Cu3Mg3(AsO4)4 (P21/c, no. 14)
functional: r2SCAN shifted to the HSE06 gap
threshold energy for direct absorption of 1 per micrometer: 3.82 eV
calculated blueshift of the absorption onset from the bandgap: 0.14 eV
threshold energy for direct absorption of 10 per micrometer: 3.96 eV
α_direct at λ = 589 nm: 0.00 per μm
ideal PCE at 0.5 μm absorber thickness (direct transitions only): 0.2 %

Cs2Cu3SnF12 (P21/c)
functional: r2SCAN shifted to the HSE06 gap
threshold energy for direct absorption of 1 per micrometer: 5.07 eV
calculated blueshift of the absorption onset from the bandgap: 0.17 eV
threshold energy for direct absorption of 10 per micrometer: 5.80 eV
α_direct at λ = 589 nm: 0.00 per μm
ideal PCE at 0.5 μm absorber thickness (direct transitions only): 0.0 %

Hg2Zn2O2(SO4)2·H2O (Pbcm, no. 57)
functional: r2SCAN shifted to the HSE06 gap
threshold energy for direct absorption of 1 per micrometer: 4.72 eV
calculated blueshift of the absorption onset from the bandgap: 0.74 eV
threshold energy for direct absorption of 10 per micrometer: 5.84 eV
α_direct at λ = 589 nm: 0.00 per μm
ideal PCE at 0.5 μm absorber thickness (direct transitions only): 0.0 %

tetragonal double perovskite barium yttrium tantalate
functional: r2SCAN shifted to the HSE06 gap
threshold energy for direct absorption of 1 per micrometer: 5.29 eV
calculated blueshift of the absorption onset from the bandgap: 0.21 eV
threshold energy for direct absorption of 10 per micrometer: 5.57 eV
α_direct at λ = 589 nm: 0.00 per μm
ideal PCE at 0.5 μm absorber thickness (direct transitions only): 0.0 %